Within r2SCAN+rVV10, monoclinic C5H6AgNO3 in P21 is found to have an energy above hull of 190 meV/atom, a cohesive energy of 4.76 eV/atom and a density of 2.61 g/cm³.